GGA-PBEsol predicts that HfScCu [P4/nmm] (remark: doubtful) has a Drude plasma energy (along c) of 2.781 eV. r²SCAN predicts that hexagonal Hf3Ir2PdAl3 [P-62m] has a mean Bader basin volume (Hf) of 13.4 Å³, a mean Bader basin volume (Ir) of 28.9 Å³, a mean Bader basin volume (Pd) of 28.4 Å³ and a mean Bader basin volume (Al) of 8.9 Å³. r²SCAN predicts that Sc5Rh4Ir [P4/mmm] has a states at Fermi level with spin-orbit coupling of 0.26 per eV per atom and a cohesive energy with spin-orbit coupling of 5.83 eV/atom. r²SCAN predicts that cubic VFeIrAl [F-43m] has a colour CIELAB (L*) of 78, a colour CIELAB (a*) of 3, a colour CIELAB (b*) of -2 and a colour CIELAB (C*) of 4. r²SCAN + spin-orbit coupling predicts that electron transport in monoclinic Ga4TiO8 [C2/m] has a Seebeck coefficient at 300 K (doping 1e+18 per cm³) of -622 μV/K, a Seebeck coefficient at 300 K (doping 1e+19 per cm³) of -426 μV/K, a Seebeck coefficient at 300 K (doping 1e+20 per cm³) of -245 μV/K and a Seebeck coefficient at 300 K (doping 1e+21 per cm³) of -87 μV/K. r²SCAN predicts that La3Mg7Ga4 [C2/m] has a shear modulus of 33.8 GPa, a Young's modulus of 83.0 GPa, a Poisson ratio of 0.23, a density of 4.30 g/cm³, a hydrostatic bulk modulus of 50.1 GPa and a universal anisotropy index of 1.3. r²SCAN predicts that rhombohedral SrGaF6 [R-3m] has a states at the Fermi level of 0.56 per eV per atom. MACE-MPA-0 (machine-learned potential) predicts that trigonal Nb2Ta3Mo4 [P-3m1] has a shear modulus (Hill average) of 77.11 GPa, a Young's modulus (Hill average) of 210.2 GPa, an elastic constant C11 of 353.0 GPa, an elastic constant C12 of 191.4 GPa, an elastic constant C13 of 222.7 GPa and an elastic constant C33 of 325.0 GPa. r²SCAN gives hexagonal NbAs (niobium arsenide) [P-6m2] a vibrational free energy (50 K) of 38 meV/atom, a vibrational free energy (100 K) of 36 meV/atom, a vibrational free energy (200 K) of 22 meV/atom, a vibrational free energy (298 K) of -1 meV/atom, a vibrational free energy (600 K) of -116 meV/atom and a vibrational free energy (1000 K) of -327 meV/atom. r²SCAN gives orthorhombic GdFe6Ga6 [Immm] a plasma frequency of 3.14 eV, a rms Fermi velocity of 3.74 ×10⁵ m/s, a resistivity times mean free path of 22.1 ×10⁻¹⁶ Ω m², a lowest plasma frequency of 2.55 eV, a highest plasma frequency of 3.96 eV and a resistivity times mean free path along best axis of 16.5 ×10⁻¹⁶ Ω m². WC gives cubic V6AlZn [Pm-3] a density of states within about 0.2 eV of the Fermi level of 1.865 states/eV per atom. r²SCAN gives monoclinic SrCaCu [C2/m] a field gradient Vzz (Sr) of 2.00 ×10²¹ V/m², a field gradient's asymmetry (Sr) of 0.34, a quadrupole coupling size (Sr) of 14.7 MHz, a highest NQR line (Sr) of 2.43 MHz, a field gradient Vzz (Ca) of 0.66 ×10²¹ V/m² and a field gradient's asymmetry (Ca) of 0.33. r²SCAN gives rhombohedral K4NaPu3O8 [R-3m] a site moments (Pu) of 3.87 μB. r²SCAN+rVV10 shifted to the HSE06 gap predicts that monoclinic Ba2CeNpS6 [P2_1/c] has a computed onset above band gap of 0.19 eV, an onset of direct absorption at 10 per μm of 2.35 eV, a direct absorption at 589 nm of 0.00 per μm and an efficiency of an ideal solar cell 0.5 μm thick by direct absorption of 16.5 %. r²SCAN+rVV10 gives tetragonal K2SiTe5 [I4/mcm] an energy above hull of 5 meV/atom, a cohesive energy of 3.00 eV/atom, a density of 4.61 g/cm³ and a formation energy with spin-orbit coupling of -0.592 eV/atom. r²SCAN predicts that a (110)-oriented surface of cubic TaNiSn [F-43m] (non-spin-polarized) has a work function of 4.72 eV. r²SCAN+rVV10 gives monoclinic C15H17Cl2NO [Cc] a field gradient Vzz (O) of -18.6 ×10²¹ V/m², a field gradient's asymmetry (O) of 0.87, a quadrupole coupling size (O) of 11.5 MHz, a highest NQR line (O) of 3.12 MHz, a field gradient Vzz (N) of -12.0 ×10²¹ V/m² and a field gradient's asymmetry (N) of 0.11. r²SCAN predicts that hexagonal Pd6Ga2As [P-62m] has a volume of 15.1 Å³ per atom. DFT-LDA gives orthorhombic CoTe5 [Cmmm] (remark: doubtful: it includes the strain energy of another functional's geometry) a formation energy of 0.11 eV per atom. r²SCAN+rVV10 with HSE06 band edges predicts that Pnma Li3PO4(100) on P63mc AlN(10-10) has a valence offset (film less substrate) of -3.19 eV and a conduction offset (film less substrate) of -0.866 eV. r²SCAN predicts that monoclinic RbAgInF6 [C2] has an electron mass (along b) of 19 m_e and an electron mass (at 18° from the normal to the bc plane) of 22 m_e. r²SCAN+U predicts that monoclinic Hg3UTe2Br6 [C2/m] has an electron density of states mass of 5.5 m_e, an effective density of conduction states at 300 K of 3.2e+20 per cm³, a distance to the next conduction band of its spin of 0.02 eV, a distance to the conduction bottom of the other spin of 0.10 eV, a hole mass of 3.5 m_e and a hole density of states mass of 3.3 m_e. r²SCAN+rVV10 predicts that orthorhombic NaLa(CO3)2 [Pmc2_1] has a computed band gap of 4.83 eV. r²SCAN gives a (001)-oriented surface of monoclinic Cr3Se4 [C2/m] (Se termination above Cr) a work function of 5.56 eV. r²SCAN+U gives tetragonal CaPaMo2O8 [I-4] a net spin moment (with spin-orbit coupling) of 2.99 μB per formula unit. r²SCAN+rVV10 predicts that glassy Si0.87Mg0.13O0.877N0.662 (remark: a learned potential made the glass) has a mean Born charge (Mg) of 2.07 e, a mean Born charge (N) of -2.17 e, a mean Born charge (O) of -1.85 e and a mean Born charge (Si) of 3.21 e. r²SCAN gives tetragonal Ta2Co2Rh [P4/mbm] a volume of 13.9 Å³ per atom. r²SCAN predicts that tetragonal ordered Hf0.2Zr0.8C [I4/m] has a formation energy of -1.02 eV per atom. HSE predicts that CaGe2NbO7 [C2] has a sizes of the largest moments within atomic spheres (Nb) of 0.48 μB. r²SCAN predicts that orthorhombic TiMnAs [Pnma] has a shear modulus of 82.9 GPa, a Young's modulus of 200 GPa, a Poisson ratio of 0.21, a density of 6.74 g/cm³, a hydrostatic bulk modulus of 114 GPa and a universal anisotropy index of 0.32. r²SCAN gives rhombohedral Ba3Ir2O9 [R-3c] a magnetic moment of 0.00 μB per atom. r²SCAN with HSE06 band edges predicts that O_Sb in cubic Y3Au3Sb4 [I-43d] (at the chemical potential limit most favorable to the defect) (remark: further charges may be stable) has a formation energy with Fermi level in mid gap of 3.73 eV.